r²SCAN run on HoRhO3 perovskite finished: unit-cell volume = 225.4 Å³, number of formula units Z = 4
PET-OMAD-S (machine-learned potential) run on orthorhombic ZrTi2O in Cmmm finished: unit-cell volume (Z = 4) = 233.7 Å³, volume per atom = 14.61 Å³
r²SCAN run on LiCuAl2 in Fm-3m finished: unit-cell volume (Z = 4) = 214.2 Å³, volume per atom = 13.39 Å³
GGA-PBE run on SnCO4 in C2 finished: unit-cell volume = 419.3 Å³, number of atoms in the cell = 24
r²SCAN run on Ca2Cu6As5 in I4/mmm finished: unit-cell volume (Z = 2) = 444.3 Å³, volume per atom = 17.09 Å³
HSE run on Be2SnGeP2As2 in C2 finished: unit-cell volume = 315.1 Å³, number of formula units Z = 2
r2SCAN+rVV10 run on triclinic C7H5Cl2N3 in P-1 finished: unit-cell volume = 393.4 Å³, number of formula units Z = 2
r²SCAN run on cubic Zr4P in Pm-3m finished: unit-cell volume = 118.5 Å³, number of formula units Z = 1